Task: estimate the HSE06 result for the complex formed by a substitutional Ta impurity at the Mo site and a substitutional Cl impurity at the S site (TaMo–ClS) in 2H-MoS$_{2}$ (remark: shallow levels aren't counted).
Answer: upper limit of the stable charge-state range 0 e and minimum stable defect charge q -1 e

Task: estimate the HSE06 result for the complex formed by a substitutional Ta impurity at the Hf site and a substitutional C impurity at the O site (TaHf–CO) in monoclinic HfO$_{2}$ (space group P2$_{1}$/c) (remark: C_O–Ta_Hf(+7) may not be converged; shallow levels aren't counted).
Answer: upper limit of the stable charge-state range 7 e

Task: estimate the HSE06 result for Mg on Hf's site next to W on Hf's site in HfZrO4 (space group Pc) (an ordered alloy) (remark: the host may rearrange around Mg_Hf–W_Hf(+3); shallow levels aren't counted).
Answer: upper limit of the stable charge-state range 3 e

Q: What does HSE06 give for the complex formed by a substitutional Y impurity at the Ti site and a substitutional Nb impurity at the Ti site (YTi–NbTi) in anatase (TiO$_{2}$) (remark: the host may rearrange around Nb_Ti–Y_Ti(+2); shallow levels aren't counted)?
A: The upper limit of the stable charge-state range is 2 e.

Q: What does HSE06 give for the complex formed by H in an interstitial position and a Ga vacancy defect ($\mathrm{H_{i}}$–$\mathrm{v_{Ga}}$) in zinc-blende GaSb (space group F$\bar{4}$3m) (remark: shallow levels aren't counted)?
A: The upper limit of the stable charge-state range is -1 e and the minimum stable defect charge q is -2 e.

Q: What does HSE06 give for the complex formed by a substitutional S impurity at the N site and a substitutional F impurity at the N site (SN–FN) in alpha-GaN (remark: shallow levels aren't counted)?
A: The upper limit of the stable charge-state range is 3 e and the minimum stable defect charge q is 1 e.

Q: What does HSE06 give for the complex formed by a substitutional Na impurity at the Zn site and a substitutional Ag impurity at the Zn site (NaZn–AgZn) in wurtzite ZnO (space group P6$_{3}$mc) (remark: shallow levels aren't counted)?
A: The upper limit of the stable charge-state range is 0 e and the minimum stable defect charge q is -2 e.

Q: What does HSE06 give for the complex formed by a substitutional B impurity at the Si site and a substitutional B impurity at the C site (BSi–BC) in 4H-SiC (remark: shallow levels aren't counted)?
A: The upper limit of the stable charge-state range is 0 e and the minimum stable defect charge q is -2 e.

Task: estimate the HSE06 result for C on As's site next to a vacancy of As in zinc-blende GaAs (space group F-43m) (remark: shallow levels aren't counted).
Answer: upper limit of the stable charge-state range 2 e and minimum stable defect charge q -2 e

Q: What does HSE06 give for the complex formed by a substitutional C impurity at the N site and a substitutional Al impurity at the Si site (CN–AlSi) in sinoite (Si$_{2}$N$_{2}$O) (remark: the host may rearrange around Al_Si–C_N(+2); shallow levels aren't counted)?
A: The upper limit of the stable charge-state range is 2 e.

Task: estimate the HSE06 result for the complex formed by a substitutional Si impurity at the Al site and a substitutional Ga impurity at the Al site (SiAl–GaAl) in theta-Al$_{2}$O$_{3}$ (space group C2/m) (remark: shallow levels aren't counted).
Answer: upper limit of the stable charge-state range 1 e and minimum stable defect charge q -1 e

Task: estimate the HSE06 result for the complex formed by a substitutional O impurity at the N site and a substitutional Ge impurity at the Si site (ON–GeSi) in β-Si$_{3}$N$_{4}$ (space group P6$_{3}$/m) (remark: shallow levels aren't counted).
Answer: upper limit of the stable charge-state range 1 e